compound; space group; method; result
UAsTe; P4/nmm; SevenNet-l3i5 (machine-learned potential); cell volume V (Z = 2) 150.8 Å³
Y5N; R-3m; DFT-HSE06; cell volume V (hexagonal axes, Z = 3) 485.0 Å³
ScBr3; R-3; r2SCAN+D3(BJ); "cell volume V (hexagonal axes) 724.5 Å³; number of formula units Z 6; volume per atom 30.19 Å³"
PbFe3Si2; P-6m2; MACE-MPA-0 (machine-learned potential); cell volume V (6 atoms) 94.39 Å³
Nowotny–Juza ZnLiAs; -; rVV10; "cell volume V 217.1 Å³; number of formula units Z 4"
WB4; P6_3/mmc; BEEF-vdW; cell volume V (Z = 2) 83.30 Å³
Rb6O2Te; P4/mmm; DFT-r2SCAN; "cell volume V 354.2 Å³; number of formula units Z 1"
Sn2Au7Rb4; R-3m; DFT-r2SCAN; cell volume V (hexagonal axes, 39 atoms) 1186 Å³